Calculated properties

crystal; symmetry; theory; result
tetragonal Ti₂Al; #139; revTPSS; "conventional cell volume (6 atoms) 97.51 Å³; volume per atom 16.25 Å³"
tetragonal AcNb₄O₆; #123; r²SCAN; "unit cell volume 142.2 Å³; number of formula units Z 1"
monoclinic LuAgSe₂; #10; r²SCAN; "cell volume V 203.3 Å³; number of formula units Z 2"
orthorhombic Ga₆PAs₄Sb; #25; OFR2; "unit cell volume (Z = 1) 274.8 Å³; volume per atom 22.90 Å³"
tetragonal Mo₃Ge₄Si₂; #139; r²SCAN; "conventional cell volume 260.5 Å³; number of atoms in the cell 18"
Hf3Cu2Sn; P4/nmm; r²SCAN; "unit cell volume 231.1 Å³; number of formula units Z 2; volume per atom 19.26 Å³"
cubic CeRh₃B; #221; PBEsol; "conventional cell volume 72.95 Å³; number of formula units Z 1; volume per atom 14.59 Å³"
monoclinic SrZn₂F₆; #12; SevenNet-0+D3(BJ) (machine-learned potential); "cell volume V (18 atoms) 270.3 Å³; volume per atom 15.02 Å³"